According to RPBE, MgHfCs2Br6 in P-3m1 has a unit cell volume of 367.3 Å³ and a number of atoms in the cell of 10. At the SevenNet-l3i5 (machine-learned potential) level, Al3Co2Mo in P4/mmm shows a unit-cell volume of 76.56 Å³ and a number of atoms in the cell of 6. According to HSE06, La4W6O23F in P-1 has a unit cell volume of 1034 Å³, a number of formula units Z of 2 and a volume per atom of 15.20 Å³. According to PET-OMat-S (machine-learned potential), Ir3Zr2Mg in P4/mmm has a unit cell volume (6 atoms) of 103.5 Å³. At the r²SCAN+SOC level, Ru6ThLaB4 in P6/mmm shows a volume of the conventional unit cell (Z = 1) of 162.3 Å³. At the r2SCAN level, Li2AsP in P21/c shows a unit cell volume of 270.4 Å³ and a number of atoms in the cell of 16. According to r²SCAN+rVV10, Rh3Co4 in R-3m has a unit-cell volume (hexagonal axes, Z = 3) of 257.8 Å³ and a volume per atom of 12.28 Å³. At the PBE level, IrLi in P-6m2 shows a cell volume V of 26.97 Å³ and a number of formula units Z of 1. At the PBEsol level, Zn3BN3 in P4/mmm shows a unit cell volume (7 atoms) of 72.03 Å³. At the SevenNet-l3i5+D3(BJ) (machine-learned potential) level, VScPb2O6 in Amm2 shows a unit cell volume of 271.9 Å³ and a number of atoms in the cell of 20. At the r2SCAN level, VSr5Sb4 in P-1 shows a volume of the unit cell (40 atoms) of 1430 Å³. According to SevenNet-l3i5 (machine-learned potential), MgCa2GeN in P4/mmm has a cell volume (Z = 1) of 99.79 Å³. At the PBE+U level, NaPVO4 in C2/c shows a unit-cell volume of 808.6 Å³ and a number of formula units Z of 8. At the MACE-MPA-0 (machine-learned potential) level, GeCO4 in P4/nbm shows a conventional cell volume (Z = 2) of 97.84 Å³. According to EAM (force field), MoW3 in P4/mmm has a unit cell volume (4 atoms) of 63.54 Å³ and a volume per atom of 15.89 Å³. At the PBE level, GeBiGaSe4 in I-4m2 shows a volume of the conventional unit cell of 356.3 Å³ and a number of formula units Z of 2. According to r2SCAN, Ni4ZrHf2Ge4 in Immm has a unit cell volume (Z = 2) of 324.7 Å³ and a volume per atom of 14.76 Å³. According to PBEsol, Sn6Se5 in C2/m has a unit cell volume (22 atoms) of 573.1 Å³. According to r²SCAN+rVV10, PuAu2Tl2Se4 in C2/m has a conventional cell volume (18 atoms) of 461.5 Å³. According to r2SCAN, Pt3Ag in C2/m has a unit cell volume of 125.2 Å³ and a number of formula units Z of 2. At the PET-OMat-S (machine-learned potential) level, FeMg2BaH8 in P-3m1 shows a unit cell volume of 125.8 Å³ and a number of formula units Z of 1. According to PBEsol, PbCNi3 in Pm-3m has a conventional cell volume (5 atoms) of 59.16 Å³. According to PET-OMAD-S (machine-learned potential), Ag7Ge in Fm-3m has a volume of the unit cell of 534.9 Å³, a number of formula units Z of 4 and a volume per atom of 16.72 Å³. According to r²SCAN+D4, AlZnSbI in P-3m1 has a cell volume V (Z = 2) of 252.7 Å³. At the PBEsol level, Co2Fe2Mn in Fmmm shows a volume of the conventional unit cell of 217.1 Å³ and a number of atoms in the cell of 20. According to r2SCAN, AlTa5C2 in P-6m2 has a volume of the unit cell of 117.9 Å³ and a number of atoms in the cell of 8. According to rVV10, Nb4Se3S5 in Cm has a unit cell volume of 505.0 Å³, a number of formula units Z of 2 and a volume per atom of 21.04 Å³. According to PBEsol, K2Br3 in R-3c has a volume of the unit cell (hexagonal axes, 30 atoms) of 1039 Å³. At the r2SCAN level, InVHfN in P-3m1 shows a unit-cell volume of 120.4 Å³ and a number of atoms in the cell of 8. According to PBE, BiNbLi2O6 in R-3 has a unit cell volume (hexagonal axes, 30 atoms) of 347.4 Å³. According to PBEsol, Sn2Au3Pd3 in Pmm2 has a unit cell volume of 135.5 Å³ and a number of formula units Z of 1. According to MACE-MPA-0 (machine-learned potential), ZrSnMgSrO6 in I-4 has a volume of the conventional unit cell of 262.5 Å³ and a number of atoms in the cell of 20.